Simulation summary

Q: What does r2SCAN+rVV10 give for HgZrS2 (C2/m)?
A: The plasma frequency along a is 0.88 eV, the plasma frequency along b is 1.96 eV, the plasma frequency along c is 2.83 eV and the highest plasma frequency of any direction is 2.84 eV.

Task: estimate the r2SCAN+rVV10 result for wilkmanite (trinickel tetraselenide).
Answer: plasma frequency along a 3.36 eV, plasma frequency along b 3.25 eV, plasma frequency along c 3.63 eV and highest plasma frequency of any direction 3.63 eV

Q: What does r2SCAN+rVV10 give for the iridium germanide IrGe2 (Cmce)?
A: The plasma frequency along a is 3.18 eV, the plasma frequency along b is 5.76 eV, the plasma frequency along c is 5.78 eV and the highest plasma frequency of any direction is 5.78 eV.